In the lab, Mn3C (Pnma) shows a density of 7.53 g/cm³ (X-ray). r2SCAN meta-GGA gives trimanganese carbide (Mn3C) (space group P6_322) an E_above_hull of 60 meV/atom, a cohesive energy per atom of 4.34 eV/atom, a D(EF) of 0.73 per eV per atom, an unenhanced Sommerfeld coefficient γ of 6.88 mJ/(mol K²) and a density ρ of 6.25 g/cm³.
PBEsol+DMFT predicts that a (100)-oriented film of Nb3W4Mo4 (film thickness ~14 Å, plane indexed on the ordered lattice, Co replacing the outermost W atoms) has an electronic heat capacity coefficient of 36.34 mJ/(mol K²).
r2SCAN meta-GGA predicts that MgCd3As8 (space group C222) has a mean linear expansion coefficient α at 300 K of 8.471 ×10⁻⁶ K⁻¹, a Grüneisen coefficient at a temperature of 300 K of 0.711, an isobaric heat capacity Cp at T = 300 K of 285.2 J/(mol K) and a third-law entropy at 298.15 K of 448.8 J/(mol K).
r2SCAN+rVV10 predicts that Ba8PdGa2 (space group C2/m) has an E_above_hull of 38 meV/atom, a cohesive energy per atom of 2.84 eV/atom, a D(EF) of 0.63 per eV per atom, an unenhanced Sommerfeld coefficient γ of 16.3 mJ/(mol K²) and a density ρ of 4.17 g/cm³.
r2SCAN meta-GGA predicts that Sr4RuO6 (space group R-3c) has an isochoric heat capacity CV at T = 50 K of 44 J/(mol K), an isochoric heat capacity CV at T = 100 K of 113 J/(mol K), an isochoric heat capacity CV at T = 200 K of 197 J/(mol K), an isochoric heat capacity CV at T = 298 K of 232 J/(mol K), an isochoric heat capacity CV at T = 600 K of 262 J/(mol K) and an isochoric heat capacity CV at T = 1000 K of 270 J/(mol K).
r2SCAN meta-GGA gives SrY4Rh5 (space group P4/mmm) an E_above_hull of 32 meV/atom, a cohesive energy per atom of 5.28 eV/atom, a D(EF) of 0.43 per eV per atom, an unenhanced Sommerfeld coefficient γ of 10.1 mJ/(mol K²) and a density ρ of 7.73 g/cm³.
r2SCAN+rVV10 predicts that Cs3Sc2PaSe6 (space group C2/m) has an E_above_hull of 12 meV/atom, a cohesive energy per atom of 4.57 eV/atom, a D(EF) of 0.51 per eV per atom, an unenhanced Sommerfeld coefficient γ of 14.4 mJ/(mol K²), a density ρ of 5.49 g/cm³ and a ΔHf (incl. SOC) of -1.752 eV/atom.
r2SCAN meta-GGA gives Eu7Cl2F12 (space group P-6) an isochoric heat capacity CV at T = 50 K of 132 J/(mol K), an isochoric heat capacity CV at T = 100 K of 296 J/(mol K), an isochoric heat capacity CV at T = 200 K of 439 J/(mol K), an isochoric heat capacity CV at T = 298 K of 481 J/(mol K), an isochoric heat capacity CV at T = 600 K of 512 J/(mol K) and an isochoric heat capacity CV at T = 1000 K of 521 J/(mol K).
r2SCAN meta-GGA predicts that Ta3Nb2B6 (space group Cmmm) has an E_above_hull of 11 meV/atom, a cohesive energy per atom of 7.56 eV/atom, a D(EF) of 0.24 per eV per atom, an unenhanced Sommerfeld coefficient γ of 6.2 mJ/(mol K²), a density ρ of 11.19 g/cm³ and a ΔHf (incl. SOC) of -0.845 eV/atom.
r2SCAN meta-GGA predicts that Ni2HfSb (space group P6_3/mmc) has an E_above_hull of 50 meV/atom, a cohesive energy per atom of 5.09 eV/atom, a D(EF) of 0.66 per eV per atom, an unenhanced Sommerfeld coefficient γ of 6.24 mJ/(mol K²), a density ρ of 11.15 g/cm³ and a ΔHf (incl. SOC) of -0.537 eV/atom.
r2SCAN meta-GGA gives Y3Ga3Al (space group C2/m) an E_above_hull of 7 meV/atom, a cohesive energy per atom of 4.22 eV/atom, a D(EF) of 0.39 per eV per atom, an unenhanced Sommerfeld coefficient γ of 6.51 mJ/(mol K²) and a density ρ of 5.34 g/cm³.
r2SCAN meta-GGA gives Y2Rh3Sn5 (space group Cmc2_1) an E_above_hull of 0.0 meV/atom, a cohesive energy per atom of 4.84 eV/atom, a D(EF) of 0.40 per eV per atom, an unenhanced Sommerfeld coefficient γ of 9.4 mJ/(mol K²), a density ρ of 8.53 g/cm³ and a ΔHf (incl. SOC) of -0.752 eV/atom.
r2SCAN meta-GGA gives Ca2Ni7AlP3 (space group I-4m2) an E_above_hull of 12 meV/atom, a cohesive energy per atom of 4.64 eV/atom, a D(EF) of 0.48 per eV per atom, an unenhanced Sommerfeld coefficient γ of 14.8 mJ/(mol K²) and a density ρ of 5.70 g/cm³.
r2SCAN+rVV10 gives a-Hf-Al-La-Zr-O-N (cation ratio Hf:Al:La:Zr = 46:26:15:13, N/(N+O) = 0.34) (remark: a learned potential made the glass) a S_vib at T = 300 K of 2.37 k_B per atom and an energy of zero-point motion of 70.7 meV/atom.
r2SCAN meta-GGA gives SrCaAgZn (space group Amm2) an E_above_hull of 24 meV/atom, a cohesive energy per atom of 2.30 eV/atom, a D(EF) of 0.62 per eV per atom, an unenhanced Sommerfeld coefficient γ of 5.88 mJ/(mol K²) and a density ρ of 4.29 g/cm³.
r2SCAN meta-GGA predicts that Cu3Cr8GeS16 (space group R3m) has an E_above_hull of 0.0 meV/atom, a cohesive energy per atom of 4.13 eV/atom, a D(EF) of 0.29 per eV per atom, an unenhanced Sommerfeld coefficient γ of 18.8 mJ/(mol K²) and a density ρ of 4.07 g/cm³.